DFT results

| Compound | Space group | Theory | Result |
|---|---|---|---|
| Ti$_{2}$CN | P4/mmm | DFT (PBEsol) | conventional cell volume 38.33 Å³; number of formula units Z 1; volume per atom 9.582 Å³ |
| spinel Mg$_{2}$VO$_{4}$ | - | DFT-LDA | conventional cell volume (56 atoms) 559.7 Å³; volume per atom 9.994 Å³ |
| Au2NiAg3In2 | C222 | DFT (PBEsol) | conventional cell volume 270.0 Å³; number of formula units Z 2 |
| BaGa$_{5}$ | P6/mmm | DFT-LDA | conventional cell volume 126.9 Å³; number of formula units Z 1 |